{"compound": "Fddd Sc2S3 (001) with a Pm-3m Sc3InN (110) overlayer", "method": "r2SCAN+rVV10", "smallest cross-interface atomic separation [Å]": 2.43, "interface dipole (ID) [eV]": -1.44}
{"compound": "Pm-3m Ti3InN(100) on Pm-3m KMgH3(100)", "method": "r2SCAN+rVV10", "smallest cross-interface atomic separation [Å]": 1.96, "interface dipole (ID) [eV]": 2.04}
{"compound": "Fd-3m C (111) with a R-3m Bi (0001) overlayer", "method": "r2SCAN+rVV10", "smallest cross-interface atomic separation [Å]": 2.40}
{"compound": "C2/m BiSe2 (10-1) with a Cmcm Fe3Al2Si4 (001) overlayer", "method": "r2SCAN+rVV10", "smallest cross-interface atomic separation [Å]": 2.33, "interface dipole (ID) [eV]": -1.71}